Simulation summary

According to r2SCAN, BaAgAu2Zn2 [P-3m1] has a V_zz(Zn) of 5.84 ×10²¹ V/m², an EFG asymmetry parameter η at the Zn site of 0.00, a magnitude of the Zn quadrupole coupling constant of 17.2 MHz and a highest ν_NQR(Zn) of 5.17 MHz.

According to r2SCAN, NiCoW [#44] has a B_0 of 265 GPa.

At the r²SCAN+rVV10 level, Bi₃CaBa [#52] shows a V_zz(Ba) of 3.21 ×10²¹ V/m², an EFG asymmetry parameter η at the Ba site of 0.55, a magnitude of the Ba quadrupole coupling constant of 18.3 MHz, a highest ν_NQR(Ba) of 9.62 MHz, a V_zz(Ca) of 1.25 ×10²¹ V/m² and an EFG asymmetry parameter η at the Ca site of 0.45.

At the r2SCAN level, the (3-11) surface plane of Cs₅CI₄ [#2] shows an E_surf of 0.13 J/m2.

According to r2SCAN, BiPd₈Sr₃ [#160] has a 4d-projected local density of states at the Fermi level per eV per strontium atom of 0.24, a 4d-projected local density of states at the Fermi level per eV per palladium atom of 0.57, a 6s-projected local density of states at the Fermi level per eV per bismuth atom of 0.028 and a 6p-projected local density of states at the Fermi level per eV per bismuth atom of 1.12.

At the r2SCAN level, InAuPtMg [#99] shows an ε″ (interband, 0.5 eV) of 33, an ε″ (interband, 0.75 eV) of 50, an ε″ (interband, 1 eV) of 43, an ε″ (interband, 1.25 eV) of 25, an ε″ (interband, 1.5 eV) of 16 and an ε″ (interband, 2 eV) of 17.

At the r2SCAN level, IrLaSb [#194] shows a c-axis resistivity scaling figure of merit (ρ_0λ) of 12.17 10⁻¹⁶ Ω m².

According to r²SCAN+U, V₂FeCuO₇ [#5] has an oxygen 2p occupation number per atom of 4.9 and a mean energy of the filled oxygen 2p states measured from the valence band edge of -4.70 eV.

According to r2SCAN, Zr₂HfC₃ [#12] has an ε″ (interband, 0.5 eV) of 30, an ε″ (interband, 0.75 eV) of 31, an ε″ (interband, 1 eV) of 25, an ε″ (interband, 1.25 eV) of 20, an ε″ (interband, 1.5 eV) of 17 and an ε″ (interband, 2 eV) of 15.

According to HSE06, the V(P) defect in Na3As-type Li₃P (remark: further charges may be stable) has a charge-state transition level (+2/+1) referenced to the VBM of 0.35 eV, a charge-state transition level (+2/+1) under the CBM of 0.95 eV, a charge-state transition level (+1/0) referenced to the VBM of 1.27 eV and a charge-state transition level (+1/0) under the CBM of 0.04 eV.

At the r2SCAN level, AlRu₂Nb [#221] shows a DOS within ~0.4 eV of E_F of 0.283 states/eV per atom and an energy relative to the ordered Fm-3m structure of 81.56 meV/atom.

At the LDA level, α-Ti shows a DOS within ~0.2 eV of E_F of 1.138 states/eV per atom and a Fermi-surface average of v_F of 2.523 10⁵ m/s.

At the r2SCAN level, SrSiB₂O₆ [#19] shows an atomic volume of 11.0 A^3/atom.

According to r2SCAN, K2CaSi2O5(CO3) [P6322] has a m_h (∥ ab) of 1.0 m_0.

At the r²SCAN+D3(BJ) level, a 2D form of Bi₂STeI₂ [#6] (1-layer) shows an energy of cleavage of 0.21 J/m2.

At the r²SCAN with spin–orbit coupling level, holes in Cu2GeSe3 [Cc] (remark: The undoped crystal's own electrons and holes change the coefficient by 10 μV/K or more up to 10¹⁹ per cm³ at 300 K, up to 10²⁰ at 600 K and up to 10²⁰ at 900 K, and the second set's often at heavier doping and lower temperature too. Those values, of which some even have their sign reversed, hang on the gap, and on giving electrons and holes the same relaxation time. r2SCAN usually makes a gap too narrow. HSE06 gives these bands a gap of 0.42 eV) shows a Seebeck coefficient S at T = 600 K and doping concentration 1e+18 cm⁻³ of -35 μV K⁻¹, a Seebeck coefficient S at T = 600 K and doping concentration 1e+19 cm⁻³ of 14 μV K⁻¹, a Seebeck coefficient S at T = 600 K and doping concentration 1e+20 cm⁻³ of 196 μV K⁻¹ and a Seebeck coefficient S at T = 600 K and doping concentration 1e+21 cm⁻³ of 100 μV K⁻¹.